{"formula": "pectolite (NaCa₂Si₃O₈(OH))", "case": "calcium vacancy (VCa), 2i position, fractional coordinates 0.36, 0.42, 0.15", "xc": "r2SCAN with HSE06 band edges", "emission linewidth at 300 K for electron capture by the -1 charge state [eV]": 0.80}
{"formula": "Pm-3m LaCd(100) on Fm-3m ErSb(100)", "xc": "r2SCAN+rVV10", "work of separation [J/m^2]": 1.51, "minimum atom–atom distance between film and substrate [angstrom]": 3.11, "work function difference (LaCd minus ErSb) [eV]": -1.21}
{"formula": "tetragonal Ba₈As₅Se", "sg": "I4̄, #82", "xc": "r2SCAN+rVV10", "atomic volume [Å³/atom]": 34.8}
{"formula": "monoclinic Y₆BSe₃S₂", "sg": "C2/m, #12", "xc": "HSE06 hybrid DFT", "computed bandgap [eV]": 0.00}
{"formula": "GdSi contact on β-Ga₂O₃ (001)", "xc": "r2SCAN with HSE06 band edges", "remark": "this method failed its lab check; 4f levels left out", "Ec − EF at the interface [eV]": -0.31, "EF − Ev at the interface [eV]": 4.50}
{"formula": "orthorhombic Ca₆RhPd₅", "sg": "Cmmm, #65", "xc": "r2SCAN meta-GGA", "Drude plasma energy ħΩ_p [eV]": 3.57, "root mean square (RMS) electron velocity on the Fermi surface [×10⁵ m/s]": 5.46, "resistivity–mean free path product (ρλ) [×10⁻¹⁶ Ω m²]": 22.2, "minimum unscreened plasma frequency [eV]": 3.37, "largest principal value of ωp [eV]": 3.69, "resistivity scaling figure of merit ρλ for the best axis [×10⁻¹⁶ Ω m²]": 20.8}
{"formula": "β-Li3N", "sg": "P63/mmc", "xc": "GGA-PBEsol", "lowest ω_opt(Γ) (< 0 if imaginary) [1/cm]": 234.1}
{"formula": "sodium metaphosphate-I", "xc": "r2SCAN meta-GGA", "closest P–O contact distance [angstrom]": 1.48, "closest Na–O contact distance [angstrom]": 2.25}
{"formula": "tetragonal In₂GaAl₂N₅", "sg": "I4̄m2, #119", "case": "neutral antisite gallium on the aluminum sublattice (GaAl), 50-atom supercell", "xc": "DD-RSH-CAM", "computed largest gap near EF [eV]": 2.385, "computed occupied-unoccupied gap [eV]": 2.385}
{"formula": "Cu2GaAlS4", "sg": "I-4", "xc": "r2SCAN meta-GGA", "mass density [g cm⁻³]": 3.96, "formation energy with respect to competing phases [meV/atom]": 1, "cohesive energy per atom [eV atom⁻¹]": 4.09}
{"formula": "zircon-type lutetium phosphate", "sg": "I4₁/amd, #141", "observed": "refractive index = 1.675 (at 589 nm, in the basal plane)", "xc": "HSE06 hybrid DFT", "ε∞": 3.06, "index of refraction": 1.75, "n_max − n_min": 0.090, "normal-incidence reflectance below the band gap": 0.074, "high-frequency polarizability α∞ [Å³ per formula unit]": 6.69}
{"formula": "tetragonal La₂IrPtZn", "sg": "P4/nmm, #129", "xc": "r2SCAN meta-GGA", "5d orbital population per La atom (occupied states)": 2.1, "normalized first moment of the occupied La 5d projected density of states about EF [eV]": -2.54, "4f orbital population per La atom (occupied states)": 0.2, "normalized first moment of the occupied La 4f projected density of states about EF [eV]": -2.05, "5d orbital population per Ir atom (occupied states)": 8.1, "normalized first moment of the occupied Ir 5d projected density of states about EF [eV]": -2.31}
{"formula": "orthorhombic Ag₂HgSnS₄", "sg": "Ama2, #40", "observed": "Ag2HgSnS4 (orthorhombic): band gap = 1.38 eV (298 K)", "xc": "HSE06 hybrid DFT", "computed bandgap [eV]": 0.68}
{"formula": "orthorhombic Sc₂MnFe₂", "sg": "Pmmn, #59", "xc": "r2SCAN meta-GGA", "magnetic moment [μB per atom]": 0.00}
{"formula": "Ca2ZnMoN4", "sg": "Pmn21", "xc": "r2SCAN meta-GGA", "remark": "elastically unstable", "elastic constant C11 [GPa]": 165, "elastic constant C12 [GPa]": 73.4, "elastic constant C13 [GPa]": 73.2, "elastic constant C22 [GPa]": 167, "elastic constant C23 [GPa]": 100, "elastic constant C33 [GPa]": 131}
{"formula": "W3Ti2Si2C7", "sg": "R3m", "xc": "r2SCAN-L", "N(E) within ~0.4 eV of EF [states/eV per atom]": 0.400}
{"formula": "hexagonal BaGa₃", "sg": "P6₃/mmc, #194", "xc": "r2SCAN meta-GGA", "ε′(633 nm)": -2.1, "imaginary permittivity ε″ at 633 nm": 12}
{"formula": "monoclinic Ba₂Pd₅B₄", "sg": "C2/m, #12", "xc": "r2SCAN meta-GGA", "computed bandgap [eV]": 0.00}
{"formula": "InAs0.6875P0.3125/CdSe on In0.125Ga0.875Sb(110)", "xc": "HSE06+SOC", "remark": "this method failed a lab check: barrier for electrons", "conduction band offset of CdSe with respect to InAs₀.₆₈₇₅P₀.₃₁₂₅ [eV]": 0.298}
{"formula": "orthorhombic K₂AgSbS₄", "sg": "Pnn2, #34", "case": "substitutional silicon on the antimony site (SiSb)", "xc": "r2SCAN+rVV10 with HSE06 band edges", "remark": "further charges may be stable", "zero-phonon line energy E_ZPL for capture of an electron by the defect with charge 0 [eV]": 1.44, "reorganization energy for electron capture by the q = 0 defect [eV]": 0.49, "mean phonon energy Eph for capture of an electron by the 0 charge state [meV]": 37, "Huang–Rhys factor (lower bound) for electron capture in the 0 charge state": 13.2, "classical energy barrier to non-radiative electron capture by the defect in charge state 0 [eV]": 0.47, "luminescence band maximum for radiative capture of an electron by the defect with charge 0 [eV]": 0.95}
{"formula": "LaCuTe2", "sg": "P21/c", "xc": "r2SCAN+rVV10", "atomic volume [Å³/atom]": 27.8}
{"formula": "NaCl-type ruthenium monohydride", "xc": "HSE06+D3", "atomic volume [Å³/atom]": 7.4}
{"formula": "orthorhombic Ba₄CoFeN₄", "sg": "Pnma, #62", "xc": "r2SCAN meta-GGA", "mass density [g cm⁻³]": 5.54, "formation energy with respect to competing phases [meV/atom]": 80, "cohesive energy per atom [eV atom⁻¹]": 4.27}
{"formula": "monoclinic ZrS₃ (001) on top of cubic GaAs (110)", "xc": "r2SCAN+rVV10", "work of separation [J/m^2]": 0.26, "minimum atom–atom distance between film and substrate [angstrom]": 3.38, "dipole potential step across the interface [eV]": 0.04}